Calculated properties

Ba<sub>2</sub>Eu<sub>2</sub>BiAsO (space group I4mm, #107) | r2SCAN+rVV10 | Drude plasma frequency: 0.57 eV | RMS Fermi velocity: 2.15 ×10⁵ m/s | ρλ: 431 ×10⁻¹⁶ Ω m² | ħω_p,min: 0.41 eV | maximum plasma frequency: 0.63 eV | product of bulk resistivity and mean free path (ρ<sub>0λ</sub>) along the optimal axis: 403 ×10⁻¹⁶ Ω m²
C<sub>15</sub>H<sub>12</sub>N<sub>4</sub>S (space group P-1, #2) | r2SCAN+rVV10 | electron effective mass at 4° from [10−1]: 4.5 m_e | electron effective mass at 4° from [101]: 7.2 m_e
gallium monoxide (GaO) (space group P4<sub>1</sub>2<sub>1</sub>2, #92) | r2SCAN | mean onsite force constant of the gallium atoms: 282 N/m | mean onsite force constant of the oxygen atoms: 246 N/m
β-gallium(II) sulfide, As-on-S substitution (As<sub>S</sub>), at the allowed chemical potentials that minimize its formation energy | r2SCAN+rVV10 with HSE06 band edges | formation energy (E<sub>F</sub> = E<sub>g</sub>/2): 0.81 eV
C22H38O6 (space group P1) | r2SCAN | r2SCAN band gap without spin-orbit coupling: 4.08 eV
Ba<sub>6</sub>MgAg<sub>5</sub> (space group Cmmm, #65) | r2SCAN | wavelength at the reflectance minimum: 650 nm | reflectance at the dip minimum: 24 %
ZrWN<sub>2</sub> (space group Pnma, #62) | PBEsol+DMFT at 600 K, paramagnetic | DMFT mass enhancement: 1.05 | DMFT-calculated electronic heat capacity coefficient per f.u.: 2.9 mJ/(mol K²) | instantaneous local moment (DFT+DMFT): 1.646 μB | long-time local moment from DMFT: 0.06 μB | E<sub>g</sub> (DMFT, paramagnetic): 0.0 eV
Y<sub>7</sub>Pd<sub>2</sub>Se<sub>2</sub> (space group Imm2, #44), (010) surface plane, 7.6 Å thick | r2SCAN | mean density of states in a window of roughly ±0.2 eV centred on E<sub>F</sub>: 1.192 states/eV per atom
Rb<sub>4</sub>CdU<sub>3</sub>O<sub>12</sub> (space group Im-3m, #229) | r2SCAN shifted to the HSE06 gap | absorption threshold for vertical transitions at α = 10 μm⁻¹: 4.37 eV | α at 589 nm (direct transitions only): 0.00 per μm | ideal solar cell efficiency for a 0.5 μm thick absorber with direct absorption only: 0.0 %
Y<sub>3</sub>AuGe<sub>3</sub> (space group C2/m, #12) | r2SCAN | Drude plasma frequency: 1.98 eV | RMS Fermi velocity: 3.57 ×10⁵ m/s | ρλ: 48.4 ×10⁻¹⁶ Ω m² | ħω_p,min: 1.70 eV | maximum plasma frequency: 2.43 eV | product of bulk resistivity and mean free path (ρ<sub>0λ</sub>) along the optimal axis: 31.7 ×10⁻¹⁶ Ω m²
Ru<sub>2</sub>ZrAl (space group Fm-3m, #225), (110) surface plane | RPBE (remark: on (110), next to Ru and Zr) | DFT-RPBE N<sub>2</sub> dissociation barrier starting from the gas-phase molecule: 1.06 eV | activation barrier E<sub>a</sub> for N<sub>2</sub>(ads) dissociation calculated with the RPBE functional: 1.86 eV | E<sub>TS</sub> for N<sub>2</sub> dissociation in RPBE: 1.06 eV
CrCo5 (space group Amm2) | r2SCAN (remark: doubtful) | net magnetic moment μ: 0.95 Bohr magnetons per atom
RbZnCl<sub>3</sub> (space group Cmc2<sub>1</sub>, #36) | r2SCAN+rVV10 | m<sub>e</sub>* (DOS): 0.43 m_e | effective density of states in the conduction band at 300 K: 7e+18 per cm³ | energy separation between the two lowest conduction bands: 1.07 eV | effective hole mass: 2.2 m_e | density-of-states mass m<sub>d</sub>* for holes: 4.4 m_e | effective valence band density of states (300 K): 2.3e+20 per cm³
Zr<sub>4</sub>CoAg (space group P4/mmm, #123) | r2SCAN | crystallographic density D<sub>x</sub>: 7.36 g/cc | energy relative to the most stable decomposition products: 4 meV/atom | cohesive energy of the solid: 5.21 eV/atom | total DOS at the Fermi energy: 0.50 per eV per atom
CuPS<sub>3</sub> (space group P4<sub>2</sub>/mnm, #136) | r2SCAN | mean Cu Bader volume: 13.8 Å3 | mean P Bader volume: 11.1 Å3 | mean S Bader volume: 26.8 Å3
Ge<sub>50</sub>Sb<sub>5</sub>Te<sub>18</sub>Se<sub>27</sub> glass | r2SCAN (remark: a learned potential made the glass) | dielectric constant κ (static): 24.912